Computed values

With PET-OMat-S (machine-learned potential), we obtain for AgTe3 [Im-3m] a cell volume (Z = 2) of 230.5 Å³. Calculations on V2P [P4/nmm] with DFT (PBE) yield a cell volume (Z = 2) of 76.80 Å³. Calculations on TlGaSi2O6 [I41/a] with r2SCAN meta-GGA yield a cell volume of 2451 Å³ and a number of atoms in the cell of 160. Calculations on OsBeGe [P4/nmm] with r2SCAN meta-GGA yield a cell volume of 75.42 Å³, a number of formula units Z of 2 and a volume per atom of 12.57 Å³. Calculations on RhInO4 [P21/c] with HSE06 hybrid DFT yield a cell volume (Z = 2) of 137.8 Å³. Calculations on C18H4F4N4S4 [P-1] with r2SCAN+D4 yield a cell volume of 410.1 Å³, a number of formula units Z of 1 and a volume per atom of 12.06 Å³. Calculations on wurtzite InP [P63mc] with DFT (PBEsol) yield a cell volume (Z = 2) of 101.1 Å³. Calculations on CoPS3 [C2/m] with rev-vdW-DF2 yield a cell volume (20 atoms) of 345.9 Å³. With r2SCAN+rVV10, we obtain for Na5AcBr8 [I-4] a cell volume of 775.9 Å³ and a number of formula units Z of 2. Calculations on NaSrBi2O6 [Pmc21] with r2SCAN meta-GGA yield a cell volume (20 atoms) of 287.0 Å³. With r2SCAN+rVV10, we obtain for Na4ZnP2 [R-3m] a cell volume (hexagonal axes) of 514.7 Å³ and a number of atoms in the cell of 21. With DFT (PBEsol), we obtain for Cs2Ca2H2Cl3F [Fmmm] a cell volume (40 atoms) of 984.9 Å³. Calculations on Na6SbP [P-6m2] with r2SCAN+rVV10 yield a cell volume of 206.8 Å³, a number of formula units Z of 1 and a volume per atom of 25.85 Å³. Calculations on YSc3S4 [Pm-3m] with DFT (PBEsol) yield a cell volume (8 atoms) of 144.3 Å³. With r2SCAN meta-GGA, we obtain for Ga2AsBi [R3m] a cell volume (hexagonal axes) of 327.0 Å³, a number of formula units Z of 3 and a volume per atom of 27.25 Å³. Calculations on LuHf2TaO8 [P2] with r2SCAN meta-GGA yield a cell volume of 148.6 Å³ and a number of atoms in the cell of 12.